First-principles data

Crystal	Space group	Theory	Result
YLaO3	R3c	HSEsol	volume of the conventional unit cell (hexagonal axes, Z = 6) 458.4 Å³
α-SnSe	-	rVV10	volume of the conventional unit cell (Z = 4) 230.8 Å³